{"formula": "monoclinic Cs₅NpS₆", "sg": "#12", "xc": "r²SCAN+SOC", "valence-band spin splitting [meV]": 0.00, "valence-band spin-splitting strength α_v [eV Å]": 0.00, "spin-orbit-induced spin splitting in the conduction band [meV]": 0.00, "spin-splitting coefficient α for conduction electrons [eV Å]": 0.00}
{"formula": "tetragonal ordered Rb₀.₂K₀.₈I", "sg": "#139", "xc": "r²SCAN+SOC", "valence-band spin splitting [meV]": 0.00, "valence-band spin-splitting strength α_v [eV Å]": 0.00, "spin-orbit-induced spin splitting in the conduction band [meV]": 0.00, "spin-splitting coefficient α for conduction electrons [eV Å]": 0.00}
{"formula": "monoclinic C₁₆H₁₄CaO₈", "sg": "#15", "xc": "r²SCAN+SOC", "valence-band spin splitting [meV]": 0.00, "valence-band spin-splitting strength α_v [eV Å]": 0.00, "spin-orbit-induced spin splitting in the conduction band [meV]": 0.00, "spin-splitting coefficient α for conduction electrons [eV Å]": 0.00}
{"formula": "rhombohedral ordered Sr₀.₂₅Ca₀.₇₅Br₂", "sg": "#166", "xc": "r²SCAN+SOC", "valence-band spin splitting [meV]": 0.00, "valence-band spin-splitting strength α_v [eV Å]": 0.00, "spin-orbit-induced spin splitting in the conduction band [meV]": 0.00, "spin-splitting coefficient α for conduction electrons [eV Å]": 0.00}
{"formula": "monoclinic Tl₂Hg₃F₈", "sg": "#12", "xc": "r²SCAN+SOC", "valence-band spin splitting [meV]": 0.00, "valence-band spin-splitting strength α_v [eV Å]": 0.00, "spin-orbit-induced spin splitting in the conduction band [meV]": 0.00, "spin-splitting coefficient α for conduction electrons [eV Å]": 0.00}
{"formula": "tetragonal Cs₂TeI₂Br₄", "sg": "#139", "xc": "r²SCAN+SOC", "valence-band spin splitting [meV]": 0.00, "valence-band spin-splitting strength α_v [eV Å]": 0.00, "spin-orbit-induced spin splitting in the conduction band [meV]": 0.00, "spin-splitting coefficient α for conduction electrons [eV Å]": 0.00}
{"formula": "LiAg2PSe4", "sg": "I-4", "xc": "r²SCAN+SOC", "valence-band spin splitting [meV]": 31, "spin-orbit-induced spin splitting in the conduction band [meV]": 0.00}
{"formula": "monoclinic Tl₅InCl₆", "sg": "#12", "xc": "r²SCAN+SOC", "valence-band spin splitting [meV]": 0.00, "valence-band spin-splitting strength α_v [eV Å]": 0.00, "spin-orbit-induced spin splitting in the conduction band [meV]": 0.00, "spin-splitting coefficient α for conduction electrons [eV Å]": 0.00}
{"formula": "tetragonal Ag₂PbF₄", "sg": "#141", "xc": "r²SCAN+SOC", "valence-band spin splitting [meV]": 0.00, "valence-band spin-splitting strength α_v [eV Å]": 0.00, "spin-orbit-induced spin splitting in the conduction band [meV]": 0.00, "spin-splitting coefficient α for conduction electrons [eV Å]": 0.00}
{"formula": "rhombohedral Na₆SeO₆", "sg": "#148", "xc": "r²SCAN+SOC", "valence-band spin splitting [meV]": 0.00, "valence-band spin-splitting strength α_v [eV Å]": 0.00, "spin-orbit-induced spin splitting in the conduction band [meV]": 0.00, "spin-splitting coefficient α for conduction electrons [eV Å]": 0.00}
{"formula": "trigonal Tl₃HgCd₂F₉", "sg": "#164", "xc": "r²SCAN+SOC", "valence-band spin splitting [meV]": 0.00, "valence-band spin-splitting strength α_v [eV Å]": 0.00, "spin-orbit-induced spin splitting in the conduction band [meV]": 0.00, "spin-splitting coefficient α for conduction electrons [eV Å]": 0.00}
{"formula": "triclinic Li₂Ca₂P₆O₁₈·8H₂O", "sg": "#2", "xc": "r²SCAN+SOC", "valence-band spin splitting [meV]": 0.00, "valence-band spin-splitting strength α_v [eV Å]": 0.00, "spin-orbit-induced spin splitting in the conduction band [meV]": 0.00, "spin-splitting coefficient α for conduction electrons [eV Å]": 0.00}
{"formula": "tetragonal Mg₂SiTe₄", "sg": "#121", "xc": "r²SCAN+SOC", "valence-band spin splitting [meV]": 49, "valence-band spin-splitting strength α_v [eV Å]": 0.36, "spin-orbit-induced spin splitting in the conduction band [meV]": 0.00, "spin-splitting coefficient α for conduction electrons [eV Å]": 0.07}
{"formula": "hexagonal ScGaO₃", "sg": "#185", "xc": "r²SCAN+SOC", "valence-band spin splitting [meV]": 0.00, "spin-orbit-induced spin splitting in the conduction band [meV]": 0.00}
{"formula": "LiSr4Si4N8F", "sg": "P4nc", "xc": "r²SCAN+SOC", "valence-band spin splitting [meV]": 0.00, "spin-orbit-induced spin splitting in the conduction band [meV]": 0.00}
{"formula": "monoclinic GaVO₄", "sg": "#12", "xc": "r²SCAN+SOC", "valence-band spin splitting [meV]": 0.00, "valence-band spin-splitting strength α_v [eV Å]": 0.00, "spin-orbit-induced spin splitting in the conduction band [meV]": 0.00, "spin-splitting coefficient α for conduction electrons [eV Å]": 0.00}
{"formula": "rhombohedral C₁₆H₁₃N₃O₃", "sg": "#146", "xc": "r²SCAN+SOC", "valence-band spin splitting [meV]": 2, "spin-orbit-induced spin splitting in the conduction band [meV]": 1}
{"formula": "Cs3OBr", "sg": "P63/mmc", "xc": "r²SCAN+SOC", "valence-band spin splitting [meV]": 0.00, "valence-band spin-splitting strength α_v [eV Å]": 0.00, "spin-orbit-induced spin splitting in the conduction band [meV]": 0.00, "spin-splitting coefficient α for conduction electrons [eV Å]": 0.00}
{"formula": "RbKNaCl3", "sg": "P21/m", "xc": "r²SCAN+SOC", "valence-band spin splitting [meV]": 0.00, "valence-band spin-splitting strength α_v [eV Å]": 0.00, "spin-orbit-induced spin splitting in the conduction band [meV]": 0.00, "spin-splitting coefficient α for conduction electrons [eV Å]": 0.00}
{"formula": "triclinic BaAg₂GeTe₃Se", "sg": "#1", "xc": "r²SCAN+SOC", "valence-band spin splitting [meV]": 120, "spin-orbit-induced spin splitting in the conduction band [meV]": 84}
{"formula": "orthorhombic Cs₂RbInP₂", "sg": "#72", "xc": "r²SCAN+SOC", "valence-band spin splitting [meV]": 0.00, "valence-band spin-splitting strength α_v [eV Å]": 0.00, "spin-orbit-induced spin splitting in the conduction band [meV]": 0.00, "spin-splitting coefficient α for conduction electrons [eV Å]": 0.00}
{"formula": "triclinic C₁₇H₁₈N₂O₂", "sg": "#2", "xc": "r²SCAN+SOC", "valence-band spin splitting [meV]": 0.00, "valence-band spin-splitting strength α_v [eV Å]": 0.00, "spin-orbit-induced spin splitting in the conduction band [meV]": 0.00, "spin-splitting coefficient α for conduction electrons [eV Å]": 0.00}
{"formula": "orthorhombic Rb₂Li₁₄Pd₃O₁₄", "sg": "#71", "xc": "r²SCAN+SOC", "valence-band spin splitting [meV]": 0.00, "valence-band spin-splitting strength α_v [eV Å]": 0.00, "spin-orbit-induced spin splitting in the conduction band [meV]": 0.00, "spin-splitting coefficient α for conduction electrons [eV Å]": 0.00}
{"formula": "tetragonal CdAlBO₄", "sg": "#82", "xc": "r²SCAN+SOC", "valence-band spin splitting [meV]": 0.00, "spin-orbit-induced spin splitting in the conduction band [meV]": 0.00}